orthorhombic AsS in Pbcn was studied in r²SCAN+rVV10 shifted to the HSE06 gap, where its RI (long-wavelength limit) equals 3.12, its electronic contribution to the dielectric constant equals 9.75, its real refractive index (589 nm) equals 3.60, its long-wavelength birefringence equals 0.246, its Δn(589 nm) equals 0.618 and its direct-transition absorption onset at α = 1 × 10⁴ cm⁻¹ equals 1.37 eV. Experimentally, AsS (realgar, P21/c) has a refractive index of 2.6 (at 589 nm) and a size of the birefringence of 0.166 (at 589 nm). Within HSE06, trigonal TiSi3C4 in P3m1 (uniaxially strained by +1.6% along [0001]) is found to have a computed lowest direct band-gap energy E_dir of 2.084 eV. wolframite-type MgWO4 in P2/c (+0.5% biaxial strain in the (001) plane) was studied in r²SCAN+rVV10, where its E_strained − E_unstrained equals 0.358 meV atom⁻¹ and its mean in-plane normal stress in the tension-positive convention equals 1.386 GPa. Within GGA-PBEsol, monoclinic LaHf5N4 in C2/m is found to have a volume per atom of 14.9 Å³ per atom. Within PET-OMat-S (machine-learned potential), tetragonal Ba2HfS2Te2 in I4/mmm is found to have a wavenumber of the lowest-lying optical phonon at the Brillouin zone centre (negative if imaginary) of 46.89 cm-1. The O vacancy in rhombohedral Ba3W2O9 in R-3c (at (0.85, 0, 0.25) on a 18e lattice site) was studied in r²SCAN with HSE06 band edges (remark: further charges may be stable), where its (+1/+2) thermodynamic transition level above the valence band edge equals 2.86 eV, its (+1/+2) thermodynamic transition level below the conduction band edge equals 2.15 eV, its (0/+1) thermodynamic transition level above the valence band edge equals 2.97 eV and its (0/+1) thermodynamic transition level below the conduction band edge equals 2.04 eV. Within r²SCAN with spin–orbit coupling, tetragonal CsMnF4 in P4/n is found to have an anisotropy constant K of -0.67 MJ/m³, a magnetocrystalline anisotropy energy of -0.42 meV per magnetic atom and a spin contribution to the magnetization of 0.46 T. Within r²SCAN, rhombohedral RhPuF6 in R-3 is found to have a magnetic moment of 0.62 μB per atom.